First-principles data

Within r2SCAN, La2YZnO in No. 123 is found to have a formation energy of -1.3 eV/atom.
Within r2SCAN, Mg2(SeO3)F2 in Pnma is found to have a K/G of 1.46, a speed of sound (longitudinal) of 6.29 km s⁻¹, a transverse acoustic velocity of 3.76 km s⁻¹, an average sound velocity of 4.16 km s⁻¹, a θD of 545 K and a κL,min of 1.5 W/mK.
W3TeO12 in No. 1 was studied in r2SCAN, where its me* equals 0.65 m_e.
Within r2SCAN, Ba3P14 in No. 14 is found to have a K/G of 1.74, a speed of sound (longitudinal) of 3.57 km s⁻¹, a transverse acoustic velocity of 2.04 km s⁻¹, an average sound velocity of 2.26 km s⁻¹, a θD of 228 K and a κL,min of 0.49 W/mK.
NbV4CrAu2 in No. 115 was studied in r2SCAN, where its B0 equals 154 GPa.
Within r²SCAN+rVV10, KRuP in No. 129 is found to have a Ru quadrupolar coupling constant CQ (absolute value) of 77.1 MHz, a highest Ru NQR frequency of 23.1 MHz, a Vzz at the P nucleus of -1.39 ×10²¹ V/m² and a η of the EFG at P of 0.00.
Within rSCAN, Y2CuIn in Fm-3m is found to have a cell volume per atom of 24 Å^3/atom.
Within r2SCAN, NbNiB2 in Pnma is found to have a u_rms(B) along a at 298 K of 0.063 Å, an rms displacement of B along the b axis at 298 K of 0.060 Å and an rms displacement of B along c at 298 K of 0.063 Å.
R3m BaTiO3(11-20) on I4mm BaSrTi2O6(100) [perovskite (110)] was studied in r²SCAN+rVV10, where its interface separation energy equals 2.89 J m⁻² and its shortest interatomic distance across the interface equals 1.93 Å.
SrPd2P in No. 62 was studied in r2SCAN, where its unscreened Drude plasma frequency ħω_p equals 2.34 eV, its minimum Drude plasma frequency over polarization directions equals 1.33 eV, its lowest plasmon energy equals 13.49 eV, its solar energy absorption of an opaque layer equals 57 %, its visible light transmission (VLT) through a 10 nm film equals 34 % and its hyperbolic spectral bandwidth Δ(ħω) equals 0.00 eV.
ZnGaPS in R3m was studied in r²SCAN+rVV10, where its calculated VBM–CBM gap equals 2.2 eV.
BaPdPt in No. 74 was studied in r2SCAN, where its average interband ε₂ between 800 and 2500 nm equals 20.
VWO4 in No. 30 was studied in r²SCAN+U, where its largest site-resolved magnetic moment equals 1.59 μ_B, its magnetisation μ0M equals 0.54 T and its lowest energy among non-FM spin configurations, referenced to FM equals 12 meV per magnetic atom.
Within r2SCAN, Y3O2NS in No. 186 is found to have a crystal density of 4.83 g/cm3, an energy above the convex hull of competing phases of 101 meV/atom and a crystal binding energy relative to isolated atoms of 6.65 eV/atom.
CaNb2Ru3 in No. 123 was studied in PET-OMat-S (machine-learned potential), where its elastic tensor component C44 equals 52.50 GPa, its ν (Hill average) equals 0.309, its polycrystalline longitudinal sound velocity equals 5.381 km s⁻¹, its transverse sound velocity vt of the polycrystalline aggregate equals 2.831 km s⁻¹ and its Debye temperature ΘD from the average sound velocity equals 362.6 K.
Within r²SCAN+rVV10+SOC, ScBiS3 in No. 11 is found to have a harmonic mean of the directional hole effective masses of 0.554 m_e.